W4B4Se11S [P-3m1]
functional: MPB, on r2SCAN+rVV10 with the gap of HSE06
minimum pitch between two waveguides at 1550 nm: 1015 nm